First-principles data

We ran HSE06 + spin-orbit coupling on p-type conduction in Na2CdSn (P6_3/mmc) and found that its absolute Seebeck coefficient S(T = 300 K) at doping level N = 1e+18 cm⁻³ is 2 uV/K, its absolute Seebeck coefficient S(T = 300 K) at doping level N = 1e+19 cm⁻³ is 2 uV/K, its absolute Seebeck coefficient S(T = 300 K) at doping level N = 1e+20 cm⁻³ is 10 uV/K and its absolute Seebeck coefficient S(T = 300 K) at doping level N = 1e+21 cm⁻³ is 29 uV/K.
We ran PET-OMAD-S (machine-learned potential) on Mg2Sc2Zr (I4/mmm) and found that its wavenumber of the lowest-lying optical phonon at the Brillouin zone centre (negative if imaginary) is 107.9 cm⁻¹.